Formula  Space group  Theory  Gap slope with pressure [meV/GPa]  Calculated gap slope with log volume [eV]  Calculated least direct gap slope with log volume [eV]  Hydrostatic bulk modulus [GPa]
Zr7O11N2  P1, no. 1  r²SCAN  4.1  -0.84  -0.93  205